First-principles data

Compound  Symmetry  Case  Theory  Result
triclinic C10H20CaN2O8S2(112) slab  P-1, No. 2  O-terminated, with H beneath  r²SCAN+rVV10  calculated gap at face 5.23 eV
tetragonal SrFeRuAs2  I-4m2, No. 119  -  DFT-r2SCAN  electrons per atom (filled shells, As 4p) 4.0; band centre from the Fermi level (filled shells, As 4p) -4.00 eV